With r²SCAN+U, we obtain for AgF₆Fr₂Ni [I4/mmm] a magnetization of 0.067 T.

Calculations on CeMnO(AsO4) [C2/c] with r²SCAN+U yield a magnetization of 0.52 T.

Calculations on NiSb₅Y₁₀ [Pmc2₁] with r²SCAN+rVV10 yield a magnetization of 0.060 T and a spin polarisation at the Fermi level of -9 %.

With r2SCAN, we obtain for CoGa₂ [P4/mmm] a magnetization of 0.019 T and a spin polarisation at the Fermi level of -4 %.

Calculations on Cd₃F₁₂K₄Na [Im3̄m] with r2SCAN yield a magnetization of 0.036 T and a spin polarisation at the Fermi level of -99 %.

With r²SCAN+rVV10, we obtain for Bi₂PtSr₆ [P6̄2m] a magnetization of 0.031 T and a spin polarisation at the Fermi level of -52 %.

With r²SCAN+rVV10, we obtain for Ba₃MgS₆U [R3̄c] a magnetization of 0.081 T.

Calculations on FeCo2InC [P4/mmm] with r2SCAN yield a magnetization of 0.84 T and a spin polarisation at the Fermi level of -36 %.

Calculations on Bi₂Na₃Se₆V [C2/m] with r²SCAN+rVV10 yield a magnetization of 0.079 T.

Calculations on AuY₃ [Pnma] with r2SCAN yield a magnetization of 0.049 T and a spin polarisation at the Fermi level of 10 %.

With r2SCAN, we obtain for ClK₃O₄ [Immm] a magnetization of 0.14 T.

Calculations on Nb₆NiRu [Pm3̄] with r2SCAN yield a magnetization of 0.026 T and a spin polarisation at the Fermi level of 1 %.

With r²SCAN+U, we obtain for Ba6UO8 [Fm-3m] a magnetization of 0.070 T and a spin polarisation at the Fermi level of 39 %.

With r2SCAN, we obtain for AgCTi₂ [R3̄m] a magnetization of 0.12 T and a spin polarisation at the Fermi level of -25 %.

With r²SCAN+U, we obtain for CuNa₄O₆Te [C2/c] a magnetization of 0.083 T.

With r2SCAN, we obtain for CrCu₂Rh₅ [I4/mmm] a magnetization of 0.14 T and a spin polarisation at the Fermi level of 36 %.

With r2SCAN, we obtain for F₈IrNa₂Pd [P1̄] a magnetization of 0.070 T.

With r2SCAN, we obtain for Yb2CdO2(SO4) [P-1] a magnetization of 0.080 T and a spin polarisation at the Fermi level of -100 %.

With r²SCAN+rVV10, we obtain for CuInUTe3 [Cmcm] a magnetization of 0.13 T and a spin polarisation at the Fermi level of 87 %.

Calculations on CsPu2Cl6 [C2/m] with r²SCAN+rVV10 yield a magnetization of 0.39 T.

Calculations on La₆RhSb₂ [P6̄2m] with r²SCAN+rVV10 yield a magnetization of 0.065 T and a spin polarisation at the Fermi level of -24 %.

Calculations on LuO₆Pu₂ [Immm] with r²SCAN+U yield a magnetization of 0.72 T and a spin polarisation at the Fermi level of 100 %.

Calculations on C14 TiZn₂ with r2SCAN yield a magnetization of 0.36 T and a spin polarisation at the Fermi level of -5 %.

Calculations on Co₁₅Ni₂Y₂ [R3̄m] with r2SCAN yield a magnetization of 1.29 T and a spin polarisation at the Fermi level of -65 %.

With r²SCAN+rVV10, we obtain for Cr₂Se₆Tl₃U [C2/m] a magnetization of 0.35 T and a spin polarisation at the Fermi level of 100 %.

Calculations on Zr5Bi [P-62m] with r2SCAN yield a magnetization of 0.010 T and a spin polarisation at the Fermi level of -1 %.

Calculations on Ca₃Cu₃O₁₆P₄ [P2₁/c] with r²SCAN+U yield a magnetization of 0.037 T.

With r²SCAN+U+rVV10, we obtain for Mn₃O₈Pb₂ [C2/m] a magnetization of 0.62 T.

With r²SCAN+rVV10, we obtain for Ac₂Rh [R3̄m] a magnetization of 0.033 T and a spin polarisation at the Fermi level of -3 %.

Calculations on Sr8MgGa2 [C2/m] with r2SCAN yield a magnetization of 0.001 T and a spin polarisation at the Fermi level of -84 %.

With r²SCAN+rVV10, we obtain for SbScSr [P4/nmm] a magnetization of 0.22 T and a spin polarisation at the Fermi level of -23 %.

Calculations on NiPt2 [Pnma] with r2SCAN yield a magnetization of 0.46 T and a spin polarisation at the Fermi level of -29 %.